Computed values

non-crystalline Ta40Ti36Si24 / r²SCAN (remark: a learned potential made the glass) / vibrational entropy at 300 K 3.70 k_B per atom / zero-point energy 37.7 meV/atom